| compound | space group | system | method | remark | result | experimental value |
|---|---|---|---|---|---|---|
| cubic silicon nitride | - | gap: HSE06, wavelength: 589, thickness: 500 | r2SCAN with independent particles and HSE06's gap, where absorption reaches 1 per μm | 1.14 eV above the gap | photon energy at α = 1 × 10⁴ cm⁻¹ 5.89 eV | - |
| TaAgCo₂ | P4/mmm | - | GGA-PBE | - | Fermi velocity averaged over the Fermi surface 3.881 10⁵ m/s; Hill shear modulus 97.61 GPa; VRH-averaged elastic modulus E 253.0 GPa; elastic constant C11 318.2 GPa; elastic constant C12 117.8 GPa; elastic constant C13 176.1 GPa | - |
| TiNiCu | I4mm | nickel-site iron, sublattice concentration 1/9 | LDA | - | lattice constant a 3.053 angstrom; lattice parameter c 7.770 angstrom; average bond length at the dopant site (10 nearest neighbors) 2.518 angstrom; relative variation of the volume per atom -0.001 % | - |
| KNaTaNbO6 | R3 | 2 + 2 superlattice | BLYP | doubtful | V/N 13.3 Å^3/atom | - |
| ordered TiSe₀.₂₅S₁.₇₅ | - | nanosheet | HSEsol | - | calculated min. direct gap 0.283 eV | - |
| BeSiO₃ | C2/c | - | r²SCAN | - | calculated bandgap 6.52 eV | - |
| TlBiS2 | R-3m | - | GGA-PBE | - | calculated bandgap 0.25 eV | band gap = 0.4 eV |
| AlN₂Cl₃ | P6₃mc | - | r2SCAN+D4 | - | mass density 1.77 g/cm^3; energy relative to the most stable decomposition products 88 meV atom⁻¹ | - |